DFT (PBE) run on rhombohedral Li2YBiS4 (space group R-3m) finished: density-of-states mass of the holes = 3.402 mₑ, holes' distance to the next band at their edge = 0.71 eV